* TiN: PET-MAD (a learned potential that was trained on r2SCAN), at its own relaxed structure and not DFT's unit cell volume (8 atoms) 76.32 Å³, volume per atom 9.540 Å³
* tetragonal Zn₄TiZr₃ (P4/mmm, tetragonal): DFT-r2SCAN unit cell volume 140.6 Å³, number of atoms in the cell 8